Simulation summary

crystal & symmetry & theory & bulk elastic modulus [GPa] \\
\hline
Sn4SbSe3 & #139 & r²SCAN+rVV10 & 56 \\